Computed values

Task: estimate the PET-MAD-S 1.6 (machine-learned potential) result for CdSbP in C2.
Answer: arithmetic mean of the Voigt and Reuss shear moduli 19.91 GPa, isotropic Young's modulus in the Voigt–Reuss–Hill (VRH) scheme 50.62 GPa, Poisson's ratio (Voigt–Reuss–Hill average) 0.271, longitudinal sound velocity v_l (polycrystalline) 3.420 km s⁻¹, v_t (polycrystal) 1.916 km s⁻¹ and elastic Debye temperature θ_D 211.5 K

Task: estimate the hybrid DFT (HSE06) result for B3 zinc oxide (uniaxial strain ∥ [001]: -1.2%).
Answer: calculated bandgap energy 2.35 eV
In experiments on unstrained ZnO (zinc blende, F-43m), the band gap is 3.27 eV.

Q: What does DFT (r2SCAN) give for Ni8N in Fm-3m (spins alternating (111) planes) (remark: doubtful: it includes the strain energy of another functional's geometry)?
A: The ΔE relative to the ferromagnetic (FM) start is 14.45 meV per Ni atom.

Q: What does DFT (r2SCAN) give for MnFe₃B₂ in Fdd2?
A: The atomic volume is 9.4 Å3/atom.

Task: estimate the DFT (r2SCAN) result for La2RhPt3Sb4 in P-4m2.
Answer: reflectivity for light of wavelength 450 nm 44 %, reflectivity for light of wavelength 550 nm 51 %, reflectivity for light of wavelength 633 nm 50 % and reflectivity for light of wavelength 650 nm 51 %

Q: What does r²SCAN+rVV10 give for Ti₃STe₅ in P3m1?
A: The frequency of the lowest Γ-point optical mode (negative values denote imaginary frequencies) is 20.69 cm-1.

Q: What does DFT (r2SCAN) give for V₂Zn₃ in I4/mmm?
A: The vanadium electric field gradient (V_zz) is -0.76 ×10²¹ V/m², the V-site field-gradient asymmetry parameter is 0.15, the absolute value of eQV_zz/h at the vanadium nucleus is 0.950 MHz and the highest V NQR frequency is 0.203 MHz.

Q: What does r²SCAN+rVV10 with HSE06 band edges give for Al substituting for Hf (Al_Hf) in Ba₂HfSe₂S₂ in I4/mmm (optimal growth conditions for forming the defect) (remark: further charges may be stable)?
A: The ΔE_f(q = 0) with the Fermi energy at the VBM is 1.14 eV and the ΔE_f(q = -1) with the Fermi energy at the VBM is 1.56 eV.